First-principles data

When MgPtCuSn in F-43m is calculated with r2SCAN, the density is 10.19 g/cc, the mean NN distance is 2.770 angstrom, the lattice parameter along the a axis is 6.397 angstrom and the mean Sn-site bond distance (CN = 8) is 2.770 angstrom.
When orthorhombic NaIn2I3 in Immm ((010)-plane biaxial strain: -1.5%) is calculated with LDA, the ε(0) is 16.4.
When Y2C3 in I-43d is calculated with r2SCAN (remark: has imaginary modes; without LO-TO splitting), the highest phonon wavenumber at q = 0 (without LO–TO splitting) is 1454 cm-1.
When orthorhombic C5H4O3N2 in Cmc2_1 is calculated with r2SCAN+rVV10 (remark: elastically unstable), the elastic tensor component C44 is 44.8 GPa, the elastic tensor component C55 is 1.8 GPa and the elastic tensor component C66 is -1.7 GPa.
When GdPd2Al3 in P6/mmm is calculated with r2SCAN, the Re(ε) at 633 nm is -0.82 and the imaginary part of the dielectric constant at a wavelength of 633 nm is 12.
When nickel vacancy (V_Ni) diffusion in D019 ZrNi3 in P6_3/mmc (path: the easiest) is calculated with r2SCAN on a learned potential's paths, the migration energy barrier is 1.71 eV.
We ran r2SCAN on rhombohedral Ca3In2(SeO3)6 in R-3c and found that its effective hole mass parallel to the ab plane is 48 mₑ and its effective mass of holes in the c direction is 14 mₑ.
When Sb2SeS2 in C2/m is calculated with r2SCAN+rVV10, the electric field gradient V_zz at Se is 21.0 ×10²¹ V/m² and the Se-site field-gradient asymmetry parameter is 0.68.
When cubic Zr2Ni21B6 in Fm-3m is calculated with r2SCAN, the theoretical electronic band gap is 0.00 eV.
When cubic ScAu4Sn in F-43m (same cell size and shape as ScCu4Sn) is calculated with r2SCAN-L, the mean density of states in a window of roughly ±0.2 eV centred on E_F is 0.637 states/eV per atom.
We ran r2SCAN on orthorhombic Ca2Pd4Ga3 in Cmce and found that its electric field gradient V_zz at Ca is 0.82 ×10²¹ V/m², its Ca-site field-gradient asymmetry parameter is 0.51, its size of the Ca NMR quadrupolar coupling C_Q is 0.809 MHz and its highest-frequency Ca NQR line is 0.169 MHz.
We ran r2SCAN on hexagonal WSi2 in P6222 and found that its shear modulus G is 166 GPa and its tensile modulus is 404 GPa. Experimentally, WSi2 (I4/mmm) has a shear modulus of 204 GPa and a Young's modulus of 468 GPa.
We ran r2SCAN on Ag2MnCr2S6 in C2/m (remark: without LO-TO splitting) and found that its highest phonon wavenumber at q = 0 (without LO–TO splitting) is 398 cm-1.
We ran r2SCAN on tetragonal FePt2 in I4_1/amd and found that its hyperbolic bandwidth is 0.00 eV, its chroma is 1, its CIE L* is 85, its a* is 0.00, its CIE 1976 colour parameter b* is 1 and its smallest principal value of ħω_p is 3.60 eV.
When monoclinic HfZrTiNi3PdAs4 in Pm is calculated with r2SCAN, the nearest-neighbour bond length d(Ni–As) is 2.35 angstrom, the nearest-neighbour bond length d(Pd–As) is 2.49 angstrom, the nearest-neighbour bond length d(Ti–As) is 2.50 angstrom, the nearest-neighbour bond length d(Hf–Ni) is 2.71 angstrom and the nearest-neighbour bond length d(Zr–As) is 2.71 angstrom.
We ran rev-vdW-DF2 on monoclinic FeAs4 (001) in C2/m (13.9 Å thick film) (remark: doubtful: it includes the strain energy of another functional's geometry) and found that its surface energy is 1.31 J/m².